## Sm₂US₅ (Pnma)
r2SCAN meta-GGA results
sizes of spin moments without 4f moments (with spin-orbit coupling, U): 1.76 μB
net spin moment without 4f moments (with spin-orbit coupling): 1.88 μB per formula unit